Ce2Co12P7 [P-6] / r²SCAN / mean Bader basin volume (Ce): 16.7 Å³ / mean Bader basin volume (Co): 10.4 Å³ / mean Bader basin volume (P): 13.7 Å³
SrAg2Si2 [I4/mmm] / r²SCAN / colour CIELAB (L*): 67 / colour CIELAB (a*): -5 / colour CIELAB (b*): -4 / colour CIELAB (C*): 6
monoclinic HgAsBr [P2₁/m, monoclinic] / r2SCAN+rVV10 / quadrupole coupling size (Br): 84.4 MHz / highest NQR line (Br): 47.8 MHz
orthorhombic Rb₂BeSiTe₄ [Fddd, orthorhombic] / r2SCAN+rVV10 / formation energy: -0.67 eV/atom